We ran PBEsol on a substitutional Ag impurity at the Mo site in Mo$_{3}$Al$_{2}$C [P4$_{1}$32] (substituted fraction x = 1/12) and found that its substitution energy is 1.77 eV.

We ran r2SCAN on a substitutional Cd impurity at the Cu site in CaCu$_{2}$O$_{4}$ [Pmna] (substituted fraction x = 1/8) (remark: doubtful: two programs disagree under PBEsol) and found that its substitution energy is 0.69 eV.

When a substitutional Zr impurity at the Ru site in RuAl$_{2}$ [I4/mmm] (substituted fraction x = 1/9) is calculated with MACE-MPA-0+D3(BJ) (machine-learned potential), the substitution energy is 2.48 eV.

When a substitutional Zn impurity at the Hg site in Cu$_{2}$HgGeS$_{2}$Se$_{2}$ [Fmm2] (substituted fraction x = 1/4) is calculated with optPBE-vdW (remark: doubtful: it includes the strain energy of another functional's geometry), the substitution energy is -1.18 eV.

We ran PET-OMat-S+D3(BJ) (machine-learned potential) on a substitutional Rh impurity at the Zr site in ZrGeO$_{4}$ [I4$_{1}$/a] (substituted fraction x = 1/8) and found that its substitution energy is 10.81 eV.

We ran PBEsol on a substitutional Cd impurity at the Zn site in Zn$_{3}$Ga$_{5}$ [R$\bar{3}$m] (substituted fraction x = 1/12) and found that its substitution energy is 0.15 eV.

When a substitutional Mg impurity at the vanadium site (site 1 of 3) in TiV$_{3}$O$_{6}$ [R3m] (substituted fraction x = 1/9) is calculated with r2SCAN+rVV10 (remark: doubtful: it includes the strain energy of another functional's geometry), the substitution energy is -0.79 eV.

When Ga substituting for As in BaTaRuAs2 [I-4m2] (1 in 10) is calculated with PET-OMat-S (machine-learned potential), the substitution energy is 1.40 eV.

We ran PBEsol on a substitutional Cd impurity at the Au site in RhNiAuIn [F$\bar{4}$3m] (substituted fraction x = 1/8) and found that its substitution energy is -0.27 eV.

We ran r2SCAN on Pt substituting for Au (11-fold site) in Au4Ag7 [P-6m2] (1 in 16) and found that its substitution energy is 0.06 eV.

When Sb substituting for S in TaSnS2Se2 [P-3m1] (1 in 8) is calculated with rSCAN (remark: doubtful: it includes the strain energy of another functional's geometry), the substitution energy is 2.18 eV.

We ran WC on a substitutional Sc impurity at the Nb site in Ba$_{3}$SrNb$_{2}$O$_{9}$ [P$\bar{3}$m1] (substituted fraction x = 1/4) (remark: doubtful: it includes the strain energy of another functional's geometry) and found that its substitution energy is 3.76 eV.